Ni6Cu2Ge7Si (space group Pm); r2SCAN+rVV10; total magnetic moment 0.00 μB per formula unit
Sn2SbTe (space group R-3m); r2SCAN+rVV10; net magnetisation per formula unit 0.00 μB
Mg3Ta8Os3Ir5Al3Sn5 (space group R3m); r²SCAN; magnetic moment 0.00 μB per formula unit
Cr3O8 (space group C2/m); r2SCAN+rVV10; magnetic moment 0.00 μB per formula unit